- YRuPdGe2 (I-4m2): r2SCAN magnitude of the Ge quadrupole coupling constant 24.6 MHz, highest NQR transition frequency for Ge 4.03 MHz
- LaCuMg2S4 (#63): r2SCAN EFG tensor eigenvalue Vzz for La -8.39 ×10²¹ V/m², electric field gradient asymmetry η at the lanthanum nucleus 0.57, magnitude of the La quadrupole coupling constant 41.8 MHz, highest NQR transition frequency for La 8.65 MHz, EFG tensor eigenvalue Vzz for Cu 1.09 ×10²¹ V/m², electric field gradient asymmetry η at the copper nucleus 0.63
- Mn3Ta2O8 (#88): r²SCAN+rVV10 E_f -2.62 eV atom⁻¹
- tetragonal AlInAs2(112) [zincblende (110)]/orthorhombic InGaN2(100) [wurtzite (11-20)] junction: r²SCAN+rVV10 with HSE06 band edges barrier height for holes going from AlInAs2 to InGaN2 0.99 eV, barrier height for electrons going from InGaN2 to AlInAs2 0.79 eV
- Pd5In2Sn (#139): r2SCAN stiffness matrix element C11 220 GPa, stiffness matrix element C12 69.8 GPa, stiffness matrix element C13 141 GPa, stiffness matrix element C33 159 GPa, stiffness matrix element C44 61.2 GPa, stiffness matrix element C66 0.0 GPa
- amorphous Zr60Ti40 oxide: r²SCAN+rVV10 (remark: a learned potential made the glass) mass density (ρ) 4.88 g/cc
- La2MnCdAs2O2 (P-4m2): HSE06 calculated lowest direct bandgap 1.84 eV
- Ba4In6O13 (#45), (100) face, terminated by half a layer of O, with O beneath, from the bulk band edges: r2SCAN surface electron affinity χ 4.53 eV
- RbAgSe4 (P212121), Cl on Se's site, site 4a at 0.19 0.86 0.1: r²SCAN+rVV10 with HSE06 band edges zero-phonon line for electron capture in charge state 0 1.01 eV, relaxation energy E_rel (electron capture, initial charge 0) 0.57 eV, mean phonon energy of the q → q − 1 electron-capture transition with q = 0 8 meV, lower bound to the Huang-Rhys S factor for electron capture at a centre in charge state 0 68.8, classical electron capture barrier for charge state 0 0.08 eV, PL peak position for radiative electron capture by the 0 charge state 0.44 eV
- Ru-terminated RuSi(111) covered by TiN(001): r²SCAN+rVV10 separation work 2.60 J/m^2, work of adhesion (capped at twice the metal surface energy) 2.60 J/m^2, metal–substrate distance 1.80 Å
- Tl4PuCl7 (#12): HSE06 calculated lowest direct bandgap 3.66 eV
- Ca2Cu2Sn (#15): r2SCAN shear modulus of elasticity 28.8 GPa, E 73.8 GPa, Poisson ratio 0.28, calculated density 4.95 g/cc, hydrostatic bulk modulus 55.9 GPa, universal elastic anisotropy index 0.30
- LaMg4Pd2 (#136): r2SCAN EFG tensor eigenvalue Vzz for La -1.81 ×10²¹ V/m², electric field gradient asymmetry η at the lanthanum nucleus 0.41, magnitude of the La quadrupole coupling constant 9.03 MHz, highest NQR transition frequency for La 1.90 MHz, EFG tensor eigenvalue Vzz for Mg 1.37 ×10²¹ V/m², electric field gradient asymmetry η at the magnesium nucleus 0.37
- KGd(BH4)4 (#14): r2SCAN distance to the convex hull 13 meV/atom, E_coh 3.39 eV atom⁻¹, calculated density 1.93 g/cc
- Os2OCl8 (#12): r²SCAN+rVV10 distance to the convex hull 25 meV/atom, E_coh 3.49 eV atom⁻¹, calculated density 4.15 g/cc, heat of formation with spin-orbit effects included -0.717 eV atom⁻¹
- substitutional La at the SiO2/Si(110) interface, Si site, abrupt interface model, 1.59×10¹⁴ per cm²: HSE06 (remark: includes band bending; an idealized interface; this method failed its lab check) upward shift of the SiO2 band edges relative to silicon caused by the dopant -0.70 eV
- CaCu5-type NdIr5: r2SCAN stiffness matrix element C11 345 GPa, stiffness matrix element C12 187 GPa, stiffness matrix element C13 170 GPa, stiffness matrix element C33 506 GPa, stiffness matrix element C44 101 GPa
- Rb2AgTaS4 (#70): r²SCAN+rVV10 vibrational contribution to the free energy at 50 K 29 meV/atom, vibrational contribution to the free energy at 100 K 22 meV/atom, vibrational contribution to the free energy at 200 K -4 meV/atom, vibrational contribution to the free energy at 298 K -41 meV/atom, vibrational contribution to the free energy at 600 K -195 meV/atom, vibrational contribution to the free energy at 1000 K -459 meV/atom
- SrMgGa2Al (I-4m2): r2SCAN small-sphere absorption in water over the 400–700 nm range 13 μm²/μm³, small-sphere absorption in water over the 700–1350 nm range 5.4 μm²/μm³
- CoAl5 (#140): r2SCAN average volume per atom 15.3 Å³/atom
- Lu2MoTc3 (#194): RPBE H adsorption energy (RPBE) -0.68 eV
- LaCoRuGe2 (#119): r2SCAN mean La Bader volume 21.1 Å^3, mean Co Bader volume 14.0 Å^3, mean Ru Bader volume 18.8 Å^3, mean Ge Bader volume 18.0 Å^3
- protoamphibole Mg7Si8O22F2: r2SCAN band gap pressure coefficient 47.7 meV/GPa, calculated slope of Eg versus the natural logarithm of volume -4.32 eV, calculated rate of change of the minimum vertical gap with the natural logarithm of volume -4.32 eV, hydrostatic bulk modulus 90.5 GPa
- zinc-blende cadmium telluride, pair made of gallium substituting for cadmium and arsenic substituting for tellurium: HSE06 pair binding energy for Fermi level in the middle of the gap (> 0 is attractive) 0.64 eV, pair binding energy for Fermi level at the conduction band minimum (> 0 is attractive) 0.64 eV, pair binding energy for neutral pair from neutral constituents (> 0 is attractive) 2.00 eV